Calculated properties

compound	space group	method	result
monoclinic TaNi₂Te₂Se	No. 11	r²SCAN+rVV10	reflectivity for light of wavelength 450 nm 43 %; reflectivity for light of wavelength 550 nm 40 %; reflectivity for light of wavelength 633 nm 40 %; reflectivity for light of wavelength 650 nm 40 %
tetragonal CaTi₂Pt₂	No. 139	r²SCAN	first-neighbor distance r(Ti–Pt) 2.55 Å; first-neighbor distance r(Ca–Pt) 3.36 Å